Computed values

Task: estimate the DFT (r2SCAN) result for tetragonal Y2Rh2Ag (space group P4/mbm, no. 127) (remark: metallic, and in good metals electrons carry most of the heat).
Answer: bulk over shear modulus 3.44, longitudinal sound speed 4.28 km/s, transverse sound speed 1.96 km/s, mean sound speed 2.21 km/s, Debye temperature 241 K and minimum lattice thermal conductivity 0.61 W/(m K)

Task: estimate the r2SCAN, with independent particles result for beta-MnB (gap: HSE06, wavelength: 193, period: 100, width: 30, height: 150).
Answer: film's refractive index n at 193 nm 1.92 and film's extinction coefficient k at 193 nm 2.00

Q: What does hybrid DFT (HSE06) give for monoclinic Sr2MgTeO6 (space group C2/m, no. 12)?
A: The computed band gap is 4.58 eV.

Q: What does r2SCAN+rVV10 shifted to the HSE06 gap give for orthorhombic FrFe2S3 (space group Cmcm, no. 63)?
A: The refractive index at long wavelengths is 2.40, the electronic permittivity is 5.74, the refractive index at 589 nm is 2.70, the birefringence at long wavelengths is 0.426, the birefringence at 589 nm is 0.620 and the onset of direct absorption at 1 per μm is 2.50 eV.

Task: estimate the DFT (r2SCAN) result for monoclinic EuI2·2H2O (space group C2/c, no. 15).
Answer: energy above hull 0.0 meV/atom, cohesive energy 3.53 eV/atom, density 4.58 g/cm³ and formation energy with spin-orbit coupling -1.334 eV/atom

Q: What does r2SCAN+rVV10 give for cubic PbPo (space group Fm-3m, no. 225)?
A: The elastic constant (C11) is 117 GPa, the elastic constant (C12) is 4.5 GPa and the elastic constant (C44) is 13.6 GPa.

Q: What does DFT (r2SCAN) give for Ti6AlAs2 (space group P-62m)?
A: The elastic constant (C11) is 244 GPa, the elastic constant (C12) is 95.6 GPa, the elastic constant (C13) is 96.4 GPa, the elastic constant (C33) is 166 GPa and the elastic constant (C44) is 84.6 GPa.

Task: estimate the r2SCAN+rVV10+SOC result for tetragonal Y2Al (space group I4/mcm, no. 140).
Answer: formation energy -0.28 eV per atom

Q: What does hybrid DFT (HSE06) give for tetragonal CaSn2Te3 (space group P4/mmm, no. 123)?
A: The computed least direct gap is 0.47 eV and the computed band gap with spin-orbit coupling is 0.21 eV.

When Cu5Si (cubic, P4332) is measured, the density is 7.9 g/cm³.
Q: What does DFT (r2SCAN) give for monoclinic Cu5Si (space group C2/m, no. 12)?
A: The density is 8.264 g/cm³, the mean distance to the nearest neighbour is 2.483 Å, the lattice constant a is 8.014 Å, the lattice constant b is 3.662 Å, the lattice constant c is 5.040 Å and the β of the conventional cell is 110.0 °.

Q: What does DFT (LDA) give for LiNbO3-type MgTiO3 (-1% (10-10) biaxial strain)?
A: The energy relative to the unstrained cell is 2.066 meV/atom and the mean in-plane stress, positive in tension is -3.368 GPa.

Q: What does r2SCAN+rVV10 give for Cd2Sn2Sb3P (space group C2)?
A: The mean phonon frequency is 134 cm-1, the Debye temperature of the mean phonon frequency is 257 K, the widest phonon gap is 87 cm-1, the zero point energy is 24.9 meV/atom and the isochoric specific heat at 298 K is 0.222 J/(g K).

Q: What does DFT-PBEsol give for a neutral Xe interstitial (Xe_i) in tetragonal La8Si5As (space group I-4, no. 82) (pure-element reservoirs, 28-atom supercell)?
A: The formation energy is 3.08 eV.

Task: estimate the DFT (r2SCAN) result for YSc3C2Te2 (space group P3m1).
Answer: colour CIELAB (L*) 68, colour CIELAB (a*) -1, colour CIELAB (b*) 11 and colour CIELAB (C*) 11

Q: What does r2SCAN, against HSE06's band edges give for Cr on Ag's site in Ag2HgGeSeS3 (space group Cm)?
A: The defect's donor level, below the conduction-band bottom is 0.04 eV, the defect's deepest level, from the nearer band edge is 0.28 eV, the peak of the defect's emission is 0.55 eV and the defect's classical barrier to capture is 0.36 eV.

Task: estimate the DFT (r2SCAN) result for orthorhombic Mg6RhIr (space group Pmm2, no. 25).
Answer: plasma frequency 4.81 eV, rms Fermi velocity 6.22 ×10⁵ m/s, resistivity times mean free path 14.1 ×10⁻¹⁶ Ω m², lowest plasma frequency 4.37 eV, highest plasma frequency 5.54 eV and resistivity times mean free path along best axis 10.7 ×10⁻¹⁶ Ω m²

Q: What does DFT (r2SCAN) give for orthorhombic BaFe2Ga3 (space group Cmcm, no. 63)?
A: The mean Bader charge (Ba) is 1.14 e, the mean Bader charge (Fe) is -0.02 e and the mean Bader charge (Ga) is -0.37 e.

Q: What does r2SCAN+rVV10 with HSE06 band edges give for cubic magnesium selenide (100)/orthorhombic indium phosphate (011)?
A: The valence offset (film less substrate) is 2.54 eV and the conduction offset (film less substrate) is 0.544 eV.

Task: estimate the DFT-PBEsol result for orthorhombic ordered CdS0.4Se0.4Te0.2 (space group Imm2, no. 44).
Answer: bulk modulus 53 GPa

Task: estimate the DD-r2SCANH result for tetragonal Ba2HFI2 (space group P-4m2, no. 115) (constrained to the Ba2HFBr2 lattice).
Answer: computed smallest direct gap 5.229 eV

Q: What does DFT (r2SCAN) give for Ba3Ca2Au4 (space group C2/m)?
A: The plasma frequency is 2.32 eV, the rms Fermi velocity is 2.72 ×10⁵ m/s, the resistivity times mean free path is 28.8 ×10⁻¹⁶ Ω m², the lowest plasma frequency is 2.03 eV, the highest plasma frequency is 2.50 eV and the resistivity times mean free path along best axis is 24.9 ×10⁻¹⁶ Ω m².

Task: estimate the DFT (r2SCAN) result for orthorhombic Sc3Ir6Si5 (space group Pmmn, no. 59).
Answer: nearest neighbours (Ir–Si) 2.36 Å, nearest neighbours (Sc–Ir) 2.69 Å and nearest neighbours (Sc–Si) 2.82 Å

Q: What does r2SCAN + SOC give for cubic TaFeRuGe (space group F-43m, no. 216)?
A: The magnetic anisotropy constant is -1.50 MJ/m³ and the magnetic anisotropy energy is -0.53 meV per magnetic atom.

Task: estimate the hybrid DFT (HSE06) result for O vacancy in SrBi2O4 (space group C2/m) (site 4i at 0.33 0 0.58) (remark: further charges may be stable).
Answer: zero phonon line (hole capture at charge +1) 2.24 eV, relaxation energy (hole capture at charge +1) 1.80 eV, mean phonon energy (hole capture at charge +1) 27 meV, lower bound on the Huang Rhys factor (hole capture at charge +1) 68.0 and classical barrier to nonradiative capture (hole capture at charge +1) 0.03 eV